DFT results

* cubic TlIrRuHf (#216): PBEsol volume of the unit cell (16 atoms) 268.0 Å³, volume per atom 16.75 Å³
* hexagonal WMoTe4 (#187): rev-vdW-DF2 cell volume 152.5 Å³, number of formula units Z 1
* Zr4Mo2CN (P-3m1): PET-MAD-S 1.6 (machine-learned potential) unit cell volume (Z = 1) 130.4 Å³
* tetragonal TiSr3O5 (#140): r²SCAN volume of the unit cell (Z = 4) 544.7 Å³